DFT results

[r2SCAN + spin-orbit coupling] V3Mn2Ga2 intermetallic [R-3m]: magnetocrystalline anisotropy K = -0.47 MJ/m³, magnetocrystalline anisotropy energy = -0.056 meV per magnetic atom
[HSE06 + spin-orbit coupling] Ba3SiO [Imma], electrons: peak τ-scaled power factor σS²/τ at room temperature under the constraint abs(S) ≥ 100 μV K⁻¹ = 4.5 ×10¹⁰ W/(m K² s), peak τ-scaled power factor σS²/τ at 900 K under the constraint abs(S) ≥ 100 μV K⁻¹ = 29 ×10¹⁰ W/(m K² s)
[r2SCAN] VSm7O4Se8 [Pbam]: total mag. moment w/o 4f contribution = 2 μB per formula unit, magnetic polarization J with 4f moments omitted = 0.053 T
[PET-OMat-S (machine-learned potential)] Ti3Ge [Cmcm]: lowest zone-center optical phonon frequency (negative if imaginary) = 132.0 cm^-1
[r2SCAN+U] CoO [Ama2]: maximum local moment m_max = 2.57 μ_B, magnetization = 0.00 T, energy by which FM order is favored over the best competing order = -62 meV per magnetic atom; vs experimental value: CoO (NaCl type): ordered moment 3.8 μB (for Co, low temperature, type 2 structure, moment 11.5 deg from [001], neutron diffraction)
[PBEsol] W2Ta3IrCN3 [Pmm2]: magnetic moment per atom = 0.00 μB/atom
[r2SCAN] Sr2Cu15Ga2 intermetallic [R-3m]: CIELAB lightness L* = 85, redness (a*) = 1, b* = 5, C*ab = 5
[AK13] CdCN2 (cadmium cyanamide) [R-3m], under +1.2% shear between [11-20] and [1-100]: average high-frequency dielectric constant = 3.887, orientationally averaged refractive index in the long-wavelength limit = 1.972
[r2SCAN] LiRhCu6 intermetallic [P-6m2]: reflectance (λ = 450 nm) = 61 %, reflectance (λ = 550 nm) = 63 %, reflectance (λ = 633 nm) = 63 %, reflectance (λ = 650 nm) = 63 %
[r2SCAN] NbRhAl intermetallic [P63/mmc]: nearest-neighbour Rh–Al distance = 2.59 Å, smallest niobium–niobium separation d_min = 2.61 Å
[r2SCAN+rVV10] francium titanium arsenide Fr2TiAs2 [Ibam]: hull distance = 0.0 meV per atom, crystal density = 5.61 g/cm^3, formation enthalpy with spin-orbit coupling = -0.787 eV/atom
[r2SCAN+rVV10 shifted to the HSE06 gap] cesium thallium yttrium sulfide CsTlY2S4 [P-6m2]: photon energy hν at the 1 per micron onset of direct absorption = 3.47 eV, computed offset of the absorption onset above the band gap = 0.86 eV, photon energy hν at the 10 per micron onset of direct absorption = 3.91 eV, absorption coefficient at 589 nm from direct transitions = 0.00 per μm, ideal solar cell efficiency η (thickness L = 0.5 μm, direct absorption) = 1.0 %
[r2SCAN] K7Ta(SO4)6 [R-3]: frequency ω of the strongest infrared-active mode = 836 cm^-1, intensity of the strongest IR band = 6151 km/mol, sum of IR intensities = 24332 km/mol, ωLO,max = 1266 cm^-1
[r2SCAN] Al2O3/largely disordered BeRe interface, interfacial oxygen 4.5 nm⁻² (remark: a learned potential made the glass; this method failed its lab check): effective work function = 4.472 eV
[SevenNet-l3i5 (machine-learned potential)] Sn4GeS5 [I4]: lowest zone-center optical phonon frequency (negative if imaginary) = -71.41 cm^-1
[r2SCAN] Ce3Tl5 intermetallic [Cmcm], (110)-oriented surface, terminated by half a plane of Tl, with Ce beneath: Ce magnetic moment (topmost sites, within atomic spheres) = 1.21 μ_B